{"compound": "SnP4", "space_group": "P21/c", "method": "r2SCAN with spin–orbit coupling", "remark": "The undoped crystal's own electrons and holes change the coefficient by 10 μV/K or more up to 10²⁰ per cm³ at 300 K, up to 10²⁰ at 600 K and up to 10²¹ at 900 K, and the second set's often at heavier doping and lower temperature too. Those values, of which some even have their sign reversed, hang on the overlap, and on giving electrons and holes the same relaxation time. r2SCAN can close a real gap. HSE06 gives these bands no gap", "undoped Seebeck coefficient (third, 300 K) [μV/K]": -43, "undoped Seebeck coefficient (third, 600 K) [μV/K]": -52, "undoped Seebeck coefficient (third, 900 K) [μV/K]": -45}
{"compound": "K4SnO4 (potassium orthostannate)", "space_group": "P-1", "system": "Sn-on-K antisite (Sn_{K}), Wyckoff position 2i (0.22, 0.46, 0.12), at the chemical potential limit that most favours the defect", "method": "r2SCAN with HSE06 band edges", "remark": "further charges may be stable", "formation energy with Fermi level in mid gap [eV]": 0.24}
{"compound": "Cu3NbTeSe3", "space_group": "R3m", "method": "r²SCAN", "mean phonon frequency (Cu) [cm-1]": 132, "mean phonon frequency (Nb) [cm-1]": 225, "mean phonon frequency (Te) [cm-1]": 121, "mean phonon frequency (Se) [cm-1]": 160}
{"compound": "Mg5HfAu6", "space_group": "Immm", "method": "r²SCAN", "electrons per atom (filled shells, Hf 5d)": 3.4, "band centre from the Fermi level (filled shells, Hf 5d) [eV]": -3.09, "electrons per atom (filled shells, Au 5d)": 9.7, "band centre from the Fermi level (filled shells, Au 5d) [eV]": -5.18}